Computed values

formula, space group, theory, remark, result
Bi2 Cr1 O8 V1, I-4, r²SCAN+U, -, magnetic moment per formula unit 1.00 μB
Ni1 O6 Po1 Sr2, P21/c, r²SCAN+U, -, net moment per formula unit 0.00 μB
LiCo4GaO8, F-43m, r²SCAN+U, -, magnetic moment 0.00 μB per formula unit
Ca1 Cu2 Si2, I4/mmm, DFT-PBE, -, total magnetic moment 0.00 μB/formula unit
Cd1 Mg1 Sb2 Sr3 Te2, P3m1, r²SCAN+rVV10, -, total magnetic moment per formula unit 0.00 μB
Bi2 Fe1 Mn1 O6, P1, DFT (r2SCAN), the magnetic order is undecided, net moment per formula unit 4.0 μB
Ag1 B3 O5, P21212, hybrid DFT (HSE06), -, total magnetic moment per formula unit 0.00 μB
Rb1 Sb1 Zn1, P-6m2, r²SCAN+rVV10, -, magnetic moment 0.00 μB/formula unit
C1 N1 Zr2, R-3m, DFT (r2SCAN), -, net moment per formula unit 0.00 μB
C1 Re2, P63/mmc, DFT (r2SCAN), -, magnetic moment 0.00 μB per formula unit
Er1 Os2 Si2, I4/mmm, SCAN+rVV10, other calculations of this phase find no net moment, net moment per formula unit 3.14 μB
VCrSnC, P-3m1, MS-B86bl, another spin order may be lower, total magnetic moment 1.58 μB/formula unit
Ge1 Mn3, Pm-3m, DFT (LDA), other calculations of this phase find no net moment, magnetic moment per formula unit 4.62 μB
FeSbOF6, Ima2, r²SCAN+U, -, total spin moment 0.00 μB/formula unit
CsAuS2, P4/mbm, r²SCAN+rVV10, -, net magnetic moment 0.00 μB/formula unit
Ag1 F6 V1 Zn1, P-31c, DFT (r2SCAN), another spin order may be lower, net moment per formula unit 2.00 μB